First-principles data

Fe4 Ga1 Ge3 (space group R3) was studied in r²SCAN, where its density of states at the Fermi energy equals 0.45 per eV per atom.
The 99Ru Mössbauer effect in In5 Ru2 Y4 (space group P2/m) was studied in r²SCAN, where its isomer shift at Ru nuclei with respect to a metallic Ru absorber equals -0.09 mm/s, its Mössbauer quadrupole coupling of ruthenium equals 0.55 mm/s, its principal component of the electric field gradient at the ruthenium site equals 7.04 ×10²¹ V/m² and its electric field gradient asymmetry η at the ruthenium nucleus equals 0.83.
As4 Ba2 Pd3 Rh1 (space group P-4m2) was studied in r²SCAN, where its real permittivity ε′ at 633 nm equals -3.3 and its imaginary part of the relative permittivity at 633 nm equals 8.7.
La at the Sr position in Nb2 O9 Sr4 (space group P6_3/m) (site 2b at 0 0 0, in the growth that favours it most) was studied in r²SCAN with HSE06 band edges (remark: further charges may be stable), where its formation energy (E_F = E_g/2) equals -1.23 eV.
Within r²SCAN, a (332)-oriented Co1 Nb4 Si1 surface (space group P4/mcc) (no spin) is found to have a surface energy σ of 2.63 J m-2.
Cd migration by the interstitial mechanism in CdO (space group Fm-3m) (charge: 2, path: the easiest) was studied in HSE06 on a learned potential's paths, where its activation energy for migration equals 0.04 eV.
As1 Cl6 K2 Rb1 (space group R3) was studied in HSE06, where its calculated band-gap energy equals 4.55 eV.
Within r²SCAN+rVV10, Br6 K1 La1 Li2 (space group R3) is found to have a hole eff. mass (ab plane) of 7.9 m₀ and a c-axis hole effective mass of 3.7 m₀.
Within r²SCAN, Bi1 O4 Y1 (space group P2/c) is found to have an atomic volume of 13.2 Å3/atom.
B4 Eu1 Ru1 (space group Pbam) was studied in r²SCAN (remark: metallic, and in good metals electrons carry most of the heat), where its K/G equals 1.15, its longitudinal acoustic velocity equals 7.53 km/s, its transverse sound velocity equals 4.78 km/s, its v_m equals 5.25 km/s, its θ_D equals 715 K and its κ_min equals 2.0 W/(m K).
Within r²SCAN, La1 Sc3 Y1 (space group C2/m) (remark: metallic, and in good metals electrons carry most of the heat) is found to have a K/G of 2.48, a longitudinal acoustic velocity of 3.98 km/s, a transverse sound velocity of 2.04 km/s, a v_m of 2.28 km/s, a θ_D of 222 K and a κ_min of 0.48 W/(m K).
Within r²SCAN, Ni2AuZn8 (space group C2/m) is found to have a stiffness coefficient c11 of 172 GPa, a stiffness coefficient c12 of 115 GPa, a stiffness coefficient c13 of 78.2 GPa, a stiffness coefficient c22 of 148 GPa, a stiffness coefficient c23 of 105 GPa and a stiffness coefficient c33 of 192 GPa.